Simulation summary

## Fe-Pt compound Fe2Pt (space group No. 10), (001) face, slab: large
RPBE results
adsorption energy of O by RPBE: 0.47 eV